Nb2AlC MAX phase (P63/mmc), compare: mixture by DFT (LDA) -> volume in LDA 14.06 Å³ per atom, formation energy in LDA -0.579 eV per atom
GdTa4C5 (R-3m), compare: mixture by DFT (LDA) -> volume in LDA 11.49 Å³ per atom, formation energy in LDA -0.624 eV per atom, largest moment on an atom in LDA 6.76 μB